Q: What does r²SCAN give for Sc4Ti3O12 (P-1)?
A: The K0 is 188 GPa.

Q: What does r²SCAN give for monoclinic Cu8O7 (#8)?
A: The K0 is 127 GPa.

Task: estimate the HISS result for monoclinic AgCuGa2S2Te2 (#5).
Answer: K0 58 GPa

Task: estimate the PET-MAD-S 1.6 (machine-learned potential) result for tetragonal Si3Ge2Sn (#119).
Answer: K0 71 GPa

Task: estimate the r²SCAN result for L10 VIr (#123).
Answer: K0 275 GPa

Q: What does GGA-PBEsol give for monoclinic SrZn2F6 (#12)?
A: The K0 is 62 GPa.

Q: What does r2SCAN+rVV10 give for tetragonal AgHg6AlTe8 (#111)?
A: The K0 is 44 GPa.

Q: What does r²SCAN give for tetragonal ordered BaMg0.5Zn1.5Ga2 (#115)?
A: The K0 is 49 GPa.